First-principles data

compound & space group & theory & result \\
\hline
tetragonal CGe$_{2}$Si & P$\bar{4}$m2 & DFT (r2SCAN) & cell volume V 65.60 Å³; number of atoms in the cell 4 \\
monoclinic LiO$_{2}$RbZn & C2/m & DFT (r2SCAN) & cell volume V (20 atoms) 272.6 Å³ \\
rhombohedral La$_{2}$LuNi$_{9}$ & R$\bar{3}$m & DFT (PBEsol) & cell volume V (hexagonal axes) 511.6 Å³; number of formula units Z 3 \\
tetragonal Cu$_{3}$MoTi$_{4}$ & P4mm & DFT (PBEsol) & cell volume V 113.9 Å³; number of formula units Z 1 \\
trigonal Na$_{3}$O$_{14}$V$_{5}$ & P31m & DFT (r2SCAN) & cell volume V (22 atoms) 307.6 Å³; volume per atom 13.98 Å³ \\
monoclinic AlGa$_{3}$Se$_{4}$Te$_{2}$ & Cm & PET-OMAD-S+D3(BJ) (machine-learned potential) & cell volume V 502.7 Å³; number of formula units Z 2 \\
orthorhombic AlCaLaSi & Amm2 & DFT (PBEsol) & cell volume V 206.9 Å³; number of atoms in the cell 8 \\
PdNiP & P-62m & SevenNet-0 (machine-learned potential) & cell volume V 114.5 Å³; number of formula units Z 3; volume per atom 12.72 Å³ \\
cubic Ba$_{2}$O$_{6}$SnZr & Fm$\bar{3}$m & DFT (r2SCAN) & cell volume V 578.3 Å³; number of atoms in the cell 40 \\
tetragonal As$_{2}$Ni$_{4}$Yb & P4$_{2}$/mnm & DFT (r2SCAN) & cell volume V (14 atoms) 192.4 Å³ \\
GaSb & Fm-3m & PBE+D3(BJ) & cell volume V (8 atoms) 189.1 Å³; volume per atom 23.64 Å³ \\
orthorhombic vanadium dioxyfluoride & Imma & DFT (r2SCAN) & cell volume V 198.8 Å³; number of formula units Z 4; volume per atom 12.43 Å³ \\